Task: estimate the PET-MAD-S 1.6 (machine-learned potential) result for the tungsten molybdenum silicide W$_{3}$MoSi$_{8}$ (Immm).
Answer: conventional cell volume 319.5 Å³, number of formula units Z 2 and volume per atom 13.31 Å³

Q: What does r2SCAN give for V$_{2}$TcRu intermetallic (Fm$\bar{3}$m)?
A: The cell volume is 215.7 Å³, the number of formula units Z is 4 and the volume per atom is 13.48 Å³.

Q: What does PET-OMat-S (machine-learned potential) give for Cd1 In2 Se2 Te2 (C2)?
A: The conventional cell volume (Z = 2) is 475.2 Å³ and the volume per atom is 33.94 Å³.

Q: What does r2SCAN+rVV10 give for the rubidium sodium thallium bromide Rb$_{4}$NaTl$_{3}$Br$_{8}$ (R$\bar{3}$m)?
A: The cell volume (hexagonal axes, 48 atoms) is 1768 Å³ and the volume per atom is 36.84 Å³.

Q: What does GFN1-xTB (tight binding) give for the tin bismuth telluride SnBi$_{2}$Te$_{4}$ (I$\bar{4}$m2)?
A: The unit cell volume is 424.1 Å³, the number of formula units Z is 2 and the volume per atom is 30.29 Å³.

Task: estimate the r2SCAN result for LuY2Pt (Pnma).
Answer: volume of the unit cell (16 atoms) 437.4 Å³ and volume per atom 27.34 Å³

Task: estimate the PET-OMat-S (machine-learned potential) result for the manganese arsenide MnAs (Pnma).
Answer: unit cell volume (Z = 4) 113.2 Å³

Task: estimate the r2SCAN result for Fe$_{5}$Pd$_{7}$ intermetallic (C2/m).
Answer: unit cell volume 336.0 Å³ and number of formula units Z 2

Q: What does r2SCAN give for the magnesium ruthenium boride Mg$_{2}$RuB$_{2}$ (Immm)?
A: The volume of the conventional unit cell (10 atoms) is 118.5 Å³.

Task: estimate the r2SCAN+rVV10 result for Au2 O10 Se3 (Cmc2$_{1}$).
Answer: unit-cell volume 871.2 Å³ and number of formula units Z 4

Q: What does PBEsol give for NaCl-type ScP?
A: The cell volume (8 atoms) is 144.8 Å³.

Task: estimate the r2SCAN result for Be1 Cl1 F1 (I$\bar{4}$).
Answer: unit cell volume (24 atoms) 426.0 Å³ and volume per atom 17.75 Å³

Q: What does r2SCAN+rVV10 give for the niobium oxide NbO$_{2}$ (P2$_{1}$/c)?
A: The cell volume V (Z = 4) is 139.7 Å³.

Q: What does r2SCAN give for the lanthanum rhodium bismuth telluride La$_{13}$Rh$_{4}$Bi$_{9}$Te$_{4}$ (R3)?
A: The conventional cell volume (hexagonal axes, Z = 3) is 2974 Å³.

Q: What does LDA give for the tantalum rhenium telluride TaReTe$_{4}$ (Pmmn)?
A: The unit cell volume is 290.3 Å³ and the number of formula units Z is 2.

Q: What does PBE give for NaAgTe (Pnma)?
A: The unit cell volume is 309.8 Å³ and the number of formula units Z is 4.

Task: estimate the PBEsol result for F2 O1 Th1 (Pmmn).
Answer: cell volume V (Z = 2) 99.28 Å³

Task: estimate the revPBE result for hexagonal WSi$_{2}$.
Answer: cell volume V (Z = 3) 123.1 Å³

Q: What does r2SCAN+U+rVV10 give for the aluminum vanadium oxide Al$_{2}$VO$_{5}$ (C2/c)?
A: The cell volume (Z = 4) is 292.2 Å³ and the volume per atom is 9.130 Å³.

Task: estimate the r2SCAN+rVV10 result for S1 Se1 Ta1 (P$\bar{3}$m1).
Answer: conventional cell volume (Z = 2) 125.5 Å³

Task: estimate the rVV10 result for Ni3 O2 Se4 (R3).
Answer: volume of the unit cell (hexagonal axes, 27 atoms) 470.7 Å³

Q: What does PET-OMat-S (machine-learned potential) give for Ni6ZnPb (P-6m2)?
A: The unit cell volume is 100.9 Å³ and the number of atoms in the cell is 8.

Q: What does PET-OMat-S (machine-learned potential) give for CdMg$_{2}$Sn intermetallic (F$\bar{4}$3m)?
A: The unit cell volume is 380.9 Å³ and the number of formula units Z is 4.

Task: estimate the r2SCAN result for Ta24W7Mn (Fmmm).
Answer: unit cell volume 2212 Å³ and number of atoms in the cell 128